DFT results

hexagonal RaBe₃O₄ in P6̄2c, hexagonal by r²SCAN → number of electrons in occupied 2p states per O atom 5.1, VBM-referenced center of mass of the occupied O 2p partial DOS -2.50 eV
FrLiAm2O4 in Cmcm by r²SCAN → Vzz(Fr) 22.8 ×10²¹ V/m², asymmetry parameter of the electric field gradient at Fr 0.66, Vzz(Li) 0.25 ×10²¹ V/m², asymmetry parameter of the electric field gradient at Li 0.42, unsigned quadrupole coupling constant (QCC) of Li 0.238 MHz, highest-frequency Li NQR line 0.123 MHz